First-principles data

Cd₃ZnS₃Se in Amm2, orthorhombic; PBE+D3; unit cell volume 397.1 Å³; number of formula units Z 2